Calculated properties

Formula; Symmetry; Functional; Result
Sc4GeP2; Cmcm; r2SCAN; "scandium 3d occupation number per atom 1.8; occupied Sc 3d band center relative to the Fermi level -2.23 eV; germanium 4s occupation number per atom 1.5; occupied Ge 4s band center relative to the Fermi level -8.37 eV; germanium 4p occupation number per atom 3.5; occupied Ge 4p band center relative to the Fermi level -2.03 eV"
tetragonal Sn4Rh3NiSr2; P-4m2; r2SCAN; "nickel 3d occupation number per atom 9.0; occupied Ni 3d band center relative to the Fermi level -1.59 eV; rhodium 4d occupation number per atom 8.6; occupied Rh 4d band center relative to the Fermi level -2.32 eV; tin 5s occupation number per atom 1.5; occupied Sn 5s band center relative to the Fermi level -7.77 eV"
orthorhombic WKO2F3; Imma; r2SCAN; "fluorine 2p occupation number per atom 5.6; centre of gravity of the occupied F 2p states with respect to the top of the valence band -3.64 eV"
HfIrGa; P-62m; r2SCAN; "hafnium 5d occupation number per atom 3.0; occupied Hf 5d band center relative to the Fermi level -2.95 eV; iridium 5d occupation number per atom 7.9; occupied Ir 5d band center relative to the Fermi level -3.26 eV; gallium 4s occupation number per atom 1.1; occupied Ga 4s band center relative to the Fermi level -7.28 eV"